Q: What does r2SCAN+rVV10 give for BiCsK2 (Fm-3m, cubic)?
A: The formation enthalpy is -0.55 eV atom⁻¹.

Q: What does hybrid DFT (HSE06) give for elpasolite BiCl6Cs2Na?
A: The calculated direct gap E_g^dir is 4.84 eV.

Q: What does r2SCAN+rVV10 give for S2Sr (I4/mcm, tetragonal)?
A: The magnetic moment per atom is 0.00 μB/atom.

Q: What does hybrid DFT (HSE06) give for ordered Ga0.8Al0.2N (I-4m2, tetragonal)?
A: The formation enthalpy is -0.73 eV atom⁻¹.

Task: estimate the DFT (r2SCAN) result for Cr2TiV6 (C2/m, monoclinic).
Answer: minimum V–Cr interatomic distance 2.47 Å and minimum Ti–Cr interatomic distance 2.66 Å

Q: What does rev-vdW-DF2 give for Hf_{Ti} in GeTiZr (I4/mmm, tetragonal) (1 of 10 replaced)?
A: The electronic density of states near the Fermi level (within about 0.4 eV) is 0.937 states/eV per atom.

Q: What does DFT (r2SCAN) give for Hf2O (Pnnm, orthorhombic)?
A: The mean atomic volume is 15.2 Å3/atom.

Task: estimate the DFT (r2SCAN) result for CSc2Se (P63/mmc, hexagonal).
Answer: ε_1 at 633 nm 13 and imaginary part of the dielectric constant at a wavelength of 633 nm 11

Task: estimate the DFT (r2SCAN) result for half-Heusler PtSbSc (F-43m, cubic) (at T = 300 K).
Answer: third-order anharmonic force in classically sampled thermal configurations as a percent of the harmonic force 16, four-phonon share of heat-carrying phonon scattering in per cent 4 and tunnelling contribution as a percentage of thermal conductivity 1

Experiment gives BiKPbSe3 (cubic, Fm-3m) a band gap of 0.58 eV.
Task: estimate the hybrid DFT (HSE06) result for BiKPbSe3 (P21/m, monoclinic).
Answer: calculated direct gap E_g^dir 1.72 eV, calculated E_g^SOC 0.86 eV and calculated lowest direct bandgap including spin-orbit interaction 1.10 eV

Q: What does DFT (r2SCAN) give for RhRuSe4 (P21/c, monoclinic)?
A: The g(E_F) is 0.55 per eV per atom.

Task: estimate the DFT (r2SCAN) result for TaNiPd (Cmcm).
Answer: formation enthalpy -0.36 eV atom⁻¹

Task: estimate the r2SCAN with HSE06 band edges result for O vacancy in sillimanite (Al2SiO5) (Pnma) (site 4c at 0.0 0.25 0.52) (remark: further charges may be stable).
Answer: E(+2/0) - E_VBM 3.73 eV and E_CBM - E(+2/0) 3.34 eV

Q: What does DFT (r2SCAN) give for Ir2NiZn5 (I4/mmm, tetragonal)?
A: The ε_2 at 0.5 eV excluding the intraband (Drude) term is 113, the ε_2 at 0.75 eV excluding the intraband (Drude) term is 72, the ε_2 at 1 eV excluding the intraband (Drude) term is 38, the ε_2 at 1.25 eV excluding the intraband (Drude) term is 29, the ε_2 at 1.5 eV excluding the intraband (Drude) term is 23 and the ε_2 at 2 eV excluding the intraband (Drude) term is 18.

Task: estimate the r2SCAN with HSE06 band edges result for H_{i} in CuHf2LaN4 (Cmcm, orthorhombic) (in the growth regime where the defect forms most readily).
Answer: ΔH_f (E_F = E_VBM + E_g/2) 0.83 eV

Q: What does DFT (r2SCAN) give for the monoclinic Cu2GeS3(010) surface (Cc, monoclinic)?
A: The surface formation energy is 0.48 J m⁻².